First-principles data

SrPt2O4 (space group I41/a) | r²SCAN | Im ε$_{inter}$ at ħω = 3 eV 1.4 | Im ε$_{inter}$ at ħω = 5 eV 4.6
CaPdPtAl5 (space group Imm2) | r²SCAN | Im ε$_{inter}$ at ħω = 0.5 eV 45 | Im ε$_{inter}$ at ħω = 0.75 eV 39 | Im ε$_{inter}$ at ħω = 1 eV 36 | Im ε$_{inter}$ at ħω = 1.25 eV 36 | Im ε$_{inter}$ at ħω = 1.5 eV 24 | Im ε$_{inter}$ at ħω = 2 eV 18
InAu$_{4}$Mg$_{3}$ (space group No. 123) | r²SCAN | Im ε$_{inter}$ at ħω = 3 eV 3.7 | Im ε$_{inter}$ at ħω = 5 eV 2.6
Sc3Ru2Ir (space group P-3m1) | r²SCAN | Im ε$_{inter}$ at ħω = 0.5 eV 25 | Im ε$_{inter}$ at ħω = 0.75 eV 8.1 | Im ε$_{inter}$ at ħω = 1 eV 3.3 | Im ε$_{inter}$ at ħω = 1.25 eV 6.1 | Im ε$_{inter}$ at ħω = 1.5 eV 5.9 | Im ε$_{inter}$ at ħω = 2 eV 11
PtRhMoV (space group No. 47) | r²SCAN | Im ε$_{inter}$ at ħω = 0.5 eV 44 | Im ε$_{inter}$ at ħω = 0.75 eV 29 | Im ε$_{inter}$ at ħω = 1 eV 41 | Im ε$_{inter}$ at ħω = 1.25 eV 48 | Im ε$_{inter}$ at ħω = 1.5 eV 44 | Im ε$_{inter}$ at ħω = 2 eV 44
Zr$_{5}$Ge$_{2}$Te (space group No. 140) | r²SCAN | Im ε$_{inter}$ at ħω = 3 eV 12 | Im ε$_{inter}$ at ħω = 5 eV 12
CrMo$_{3}$Ta$_{4}$ (space group No. 123) | r²SCAN | Im ε$_{inter}$ at ħω = 0.5 eV 76 | Im ε$_{inter}$ at ħω = 0.75 eV 38 | Im ε$_{inter}$ at ħω = 1 eV 35 | Im ε$_{inter}$ at ħω = 1.25 eV 26 | Im ε$_{inter}$ at ħω = 1.5 eV 18 | Im ε$_{inter}$ at ħω = 2 eV 17
Y$_{4}$SiSe$_{3}$ (space group No. 65) | r²SCAN | Im ε$_{inter}$ at ħω = 0.5 eV 9.6 | Im ε$_{inter}$ at ħω = 0.75 eV 8.9 | Im ε$_{inter}$ at ħω = 1 eV 4.6 | Im ε$_{inter}$ at ħω = 1.25 eV 3.5 | Im ε$_{inter}$ at ħω = 1.5 eV 3.2 | Im ε$_{inter}$ at ħω = 2 eV 5.8